Simulation summary

Q: What does rev-vdW-DF2 give for Th7Rh3 (No. 186)?
A: The unit cell volume (Z = 2) is 539.2 Å³ and the volume per atom is 26.96 Å³.

Q: What does B1WC give for Cs3SO4H (P-43m)?
A: The unit cell volume is 207.6 Å³ and the number of atoms in the cell is 9.

Task: estimate the PBEsol result for NbW4 (No. 87).
Answer: unit cell volume (10 atoms) 159.9 Å³ and volume per atom 15.99 Å³

Task: estimate the HSE06 result for Ga2In2TeS3Se2 (No. 1).
Answer: unit cell volume 276.5 Å³ and number of formula units Z 1

Task: estimate the r2SCAN result for HfZr2N4 (No. 36).
Answer: unit cell volume (28 atoms) 339.4 Å³ and volume per atom 12.12 Å³

Task: estimate the PBE result for diamond-cubic Ge (Fd-3m).
Answer: unit cell volume (8 atoms) 192.1 Å³ and volume per atom 24.01 Å³

Task: estimate the r²SCANh result for Sc3BiO (No. 221).
Answer: unit cell volume 91.75 Å³ and number of atoms in the cell 5

Q: What does r²SCAN+U+rVV10 give for Sr7CaMnTi7O24 (R3m)?
A: The unit cell volume (hexagonal axes, 120 atoms) is 1402 Å³ and the volume per atom is 11.68 Å³.

Q: What does PBEsol give for RuAl2Co (No. 225)?
A: The unit cell volume is 196.4 Å³ and the number of formula units Z is 4.

Q: What does r2SCAN give for CaPtSi3 (No. 107)?
A: The unit cell volume (10 atoms) is 175.8 Å³ and the volume per atom is 17.58 Å³.

Task: estimate the PBE result for MgPbZn2Te4 (No. 115).
Answer: unit cell volume (8 atoms) 279.9 Å³

Q: What does r2SCAN give for YFeC2 (No. 38)?
A: The unit cell volume (Z = 2) is 99.60 Å³.

Q: What does r2SCAN give for Dy2Co2Ga (Immm)?
A: The unit cell volume (10 atoms) is 185.3 Å³.

Task: estimate the SevenNet-l3i5 (machine-learned potential) result for InLaPt2Al2 (No. 164).
Answer: unit cell volume (6 atoms) 121.9 Å³

Task: estimate the r²SCAN+rVV10 result for Ba3Sr3Bi2N2 (P63/mmc).
Answer: unit cell volume 614.6 Å³ and number of formula units Z 2

Q: What does PBEsol give for GeHfSiO6 (No. 1)?
A: The unit cell volume (9 atoms) is 142.9 Å³ and the volume per atom is 15.88 Å³.